DFT results

Q: What does r²SCAN+U give for CaCrF6Li (space group P-31c)?
A: The energy above hull is 0.0 meV/atom and the density is 3.23 g/cm³.

Task: estimate the SCAN result for Zr2N2Te (space group P-3m1).
Answer: density of states within about 0.2 eV of the Fermi level 0.112 states/eV per atom

Task: estimate the r2SCAN meta-GGA result for the (10-10) face of BSn3Zr5 (space group P6_3/mcm) (Sn termination above Zr).
Answer: surface energy 1.41 J/m2

Task: estimate the G0W0 with spin-orbit coupling result for La2O12Rb3V3 (space group C2/c).
Answer: calculated band gap 6.16 eV

Task: estimate the r²SCAN+rVV10 result for O5V2 (space group P1).
Answer: hole mass (at 9° from the normal to the ac plane) 2.8 m_e, hole mass (at 12° from [101]) 5.2 m_e and hole mass (at 13° from [10−1]) 8.4 m_e

Task: estimate the HSE06 hybrid DFT result for the magnesium-calcium pair (MgAl–CaAl) in wurtzite AlN (space group P6_3mc).
Answer: transition level above valence band (+1/0) 0.36 eV, transition level below conduction band (+1/0) 5.24 eV, transition level above valence band (0/-1) 0.91 eV, transition level below conduction band (0/-1) 4.68 eV, transition level above valence band (-1/-2) 1.92 eV and transition level below conduction band (-1/-2) 3.68 eV

Q: What does r2SCAN meta-GGA give for CaCs2F4 (space group I4/mmm)?
A: The electronic permittivity is 2.24, the ionic permittivity is 6.08, the refractive index is 1.50, the birefringence is 0.005, the reflectance below the gap is 0.039 and the electronic polarisability is 10.4 Å³ per formula unit.

Task: estimate the optB88-vdW result for Pt5W (space group P-62m) (+1% uniaxial deformation along [1-100]).
Answer: density of states within about 0.2 eV of the Fermi level 1.127 states/eV per atom, energy relative to the unstrained cell 1.214 meV/atom and uniaxial stress, positive in tension 2.368 GPa

Task: estimate the r2SCAN meta-GGA result for Al4AuPd3Sr2 (space group P-4m2).
Answer: colour CIELAB (L*) 88, colour CIELAB (a*) -2, colour CIELAB (b*) 7 and colour CIELAB (C*) 7

Q: What does derived from AMSET without the carriers' screening of phonons (r²SCAN's bands fitted to HSE06's, with spin-orbit coupling), and from the phonons' Boltzmann equation (r²SCAN) give for BeCu2GeS4 (space group I-4) (temperature: 600, bands: hse06, carriers: electrons, doping: 19)?
A: The peak figure of merit with electrons at 600 K for the lattice scaled from 300 K is 0.162.

Q: What does r2SCAN meta-GGA give for Ta5V (space group Cmmm)?
A: The largest atomic moment is 1.55 μB, the magnetisation is 0.00 T, the size of the spin polarisation at Fermi level is 0.00 % and the lead of parallel spins over the best other order is -54 meV per magnetic atom.

Q: What does r²SCAN+rVV10 give for Ag(100) deposited on IrP3(100) (remark: this method failed a lab check: work of separation)?
A: The work of separation is 1.65 J/m².

Q: What does r2SCAN meta-GGA give for ScTaSi2O8 (space group I-4m2)?
A: The mean electron effective mass is 2.20 m_e.

Task: estimate the optB86b-vdW result for CHf2N4Ti3 (space group I4mm) (-3% (110) biaxial strain).
Answer: density of states within about 0.2 eV of the Fermi level 0.342 states/eV per atom, energy relative to the unstrained cell 42.67 meV/atom and mean in-plane stress, positive in tension -22.89 GPa

Task: estimate the PET-MAD-S 1.6 (machine-learned potential) result for SnGe8Si3 (space group Pmm2).
Answer: elastic Debye temperature 336.4 K

Task: estimate the r2SCAN meta-GGA result for Ag7Al3La2 (space group P2/m).
Answer: states at the Fermi level per eV per atom of its element (La 5d) 0.94, states at the Fermi level per eV per atom of its element (La 4f) 0.10, states at the Fermi level per eV per atom of its element (Ag 4d) 0.052 and states at the Fermi level per eV per atom of its element (Al 3p) 0.47

Task: estimate the r2SCAN meta-GGA result for a neutral Zn vacancy in Ca3Zn3Te2O12 (space group Ia-3d) (Zn-rich).
Answer: unrelaxed formation energy 7.15 eV and change of net moment 2 μB

Q: What does r2SCAN meta-GGA give for In3Nb13 (space group Amm2)?
A: The shear modulus is 42.0 GPa, the Young's modulus is 116 GPa, the Poisson ratio is 0.38, the density is 8.62 g/cm³, the hydrostatic bulk modulus is 156 GPa and the universal anisotropy index is 0.06.

Q: What does r2SCAN meta-GGA give for Ge3InNi4Sr2 (space group P-4m2)?
A: The mean Bader charge (Sr) is 1.36 e, the mean Bader charge (Ni) is -0.40 e, the mean Bader charge (In) is 0.16 e and the mean Bader charge (Ge) is -0.42 e.

Task: estimate the r²SCAN with hybrid band edges result for amorphous La0.8Ti0.2O1.6 on GaN (remark: a learned potential made the glass; this method failed a lab check: barrier for electrons).
Answer: electron barrier 1.835 eV

Q: What does r²SCAN+SOC give for La2SrZn3 (space group P4/mmm) (same cell size and shape as CaLa2Zn3)?
A: The density of states within about 0.2 eV of the Fermi level is 0.720 states/eV per atom.

Q: What does GW (G0W0 from HSE06) give for Al2GaInN4 (space group C2/m) (under 5 GPa pressure)?
A: The calculated band gap is 3.85 eV.

Q: What does r2SCAN meta-GGA give for Al2S5Sn2 (space group Pna2_1)?
A: The switching barrier upper bound is 142 meV/atom, the polar well depth upper bound is 44.9 meV/atom, the ideal switching field upper bound is 216 MV/cm and the non-polar reference's energy above the crystal is 142 meV/atom.

Q: What does r2SCAN meta-GGA give for AgGa6Al5 (space group C2/m)?
A: The states at the Fermi level is 0.32 per eV per atom.

Task: estimate the r2SCAN meta-GGA result for In5MgSn (space group P4/mmm).
Answer: states at the Fermi level per eV per atom of its element (In 5s) 0.13, states at the Fermi level per eV per atom of its element (In 5p) 0.30, states at the Fermi level per eV per atom of its element (Sn 5s) 0.090 and states at the Fermi level per eV per atom of its element (Sn 5p) 0.34

Q: What does r²SCANh give for NOCl (space group Pnma)?
A: The calculated smallest direct gap is 2.814 eV.

Q: What does r2SCAN meta-GGA give for Re6S11Sr2 (space group R-3c)?
A: The formation energy is -1.02 eV/atom.

Q: What does r2SCAN meta-GGA give for Ag2Te (space group P2_12_12_1)?
A: The elastic constant (C44) is 14.6 GPa, the elastic constant (C55) is 16.3 GPa and the elastic constant (C66) is 12.9 GPa.

Task: estimate the r²SCAN + SOC result for InPSSe3 (space group P1).
Answer: undoped conductivity over relaxation time (best conducting, 900 K) 3.3e-05 ×10¹⁸ per Ω m s, undoped conductivity over relaxation time (second, 900 K) 2.5e-05 ×10¹⁸ per Ω m s and undoped conductivity over relaxation time (third, 900 K) 2e-05 ×10¹⁸ per Ω m s

Task: estimate the r2SCAN meta-GGA result for Ba2O7Zn5 (space group Cmc2_1).
Answer: electronic permittivity 4.20, lowest optical vibration at Γ 35 cm⁻¹, highest vibration at Γ, with the longitudinal shift 663 cm⁻¹ and mean frequency of the polar vibrations 194 cm⁻¹

Q: What does HSE06 + SOC give for p-type conduction in BiCa4NTe (space group Cmcm)?
A: The Seebeck coefficient at 300 K (doping 1e+18 per cm³) is 320 μV/K, the Seebeck coefficient at 300 K (doping 1e+19 per cm³) is 147 μV/K and the Seebeck coefficient at 300 K (doping 1e+20 per cm³) is 64 μV/K.

Task: estimate the r2SCAN meta-GGA result for Pd2Pt8Zr (space group C2/m).
Answer: elastic constant (C44) 105 GPa, elastic constant (C55) 62.0 GPa, elastic constant (C66) 96.7 GPa, elastic constant (C15) -11.5 GPa, elastic constant (C25) 1.6 GPa and elastic constant (C35) 8.1 GPa